Calculated properties

When Ga$_{6}$Ag$_{7}$Te$_{13}$ (C222$_{1}$) is calculated with DFT-r2SCAN, the volume of the conventional unit cell is 3195 Å³, the number of formula units Z is 4 and the volume per atom is 30.72 Å³.
We ran DFT-r2SCAN on SnNi$_{7}$ (P$\bar{6}$m2) (remark: doubtful) and found that its volume of the conventional unit cell is 93.05 Å³ and its number of formula units Z is 1.
We ran MACE-MPA-0+D3(BJ) (machine-learned potential) on GaAl$_{5}$N$_{6}$ (P3m1) and found that its volume of the conventional unit cell (12 atoms) is 127.2 Å³.
We ran DFT-r2SCAN on In$_{3}$Al$_{3}$N$_{3}$P$_{2}$As (P1) and found that its volume of the conventional unit cell (24 atoms) is 418.8 Å³.
When half-Heusler SnNiHf (F$\bar{4}$3m) is calculated with r2SCAN+D3, the volume of the conventional unit cell is 221.5 Å³, the number of formula units Z is 4 and the volume per atom is 18.46 Å³.
When Ag$_{4}$CdCaS$_{4}$ (C2/m) is calculated with DFT-PBEsol, the volume of the conventional unit cell is 390.8 Å³ and the number of formula units Z is 2.
We ran DFT-r2SCAN on Mg$_{3}$LaP$_{3}$ (P$\bar{3}$1m) and found that its volume of the conventional unit cell (Z = 2) is 333.6 Å³.
We ran DFT-PBEsol on Cd$_{2}$ScAsO$_{6}$ (P4/mmm) and found that its volume of the conventional unit cell (10 atoms) is 116.4 Å³.